PBE+D3(BJ) gives zinc-blende InAs (F-43m) a cell volume V of 230.5 Å³ and a number of atoms in the cell of 8. revTPSS gives Co3 Si1 (No. 194) a unit cell volume (Z = 2) of 80.48 Å³. r2SCAN+rVV10 gives O5 Si1 Te1 (No. 165) a volume of the conventional unit cell of 359.8 Å³ and a number of formula units Z of 4. GGA-PBE gives Mg4STe3 (P-4m2) a unit-cell volume of 249.2 Å³ and a number of formula units Z of 1. r2SCAN+rVV10 predicts that Mo3 Sb1 (No. 223) has a cell volume of 130.9 Å³ and a number of formula units Z of 2. r²SCAN predicts that Li1 Rh1 Sc2 (No. 225) has a unit cell volume (Z = 4) of 280.2 Å³. GGA-PBE gives Mn3RhN (P-4m2) a unit cell volume (5 atoms) of 57.90 Å³ and a volume per atom of 11.58 Å³. GGA-PBEsol gives Heusler NbRu2Ga (Fm-3m) a unit-cell volume (Z = 4) of 230.0 Å³. GGA-PBEsol predicts that InGaAl2O6 (P-3m1) has a unit cell volume of 102.4 Å³ and a number of formula units Z of 1. r²SCAN predicts that Al3 In2 P2 Sb3 (No. 8) has a unit cell volume of 554.9 Å³ and a number of formula units Z of 2. HSE predicts that Al1 Ni2 Pt1 (No. 119) (remark: doubtful) has a cell volume (Z = 2) of 101.5 Å³. r²SCAN predicts that Ti2FeRh (P4/mmm) has a unit-cell volume (4 atoms) of 55.96 Å³.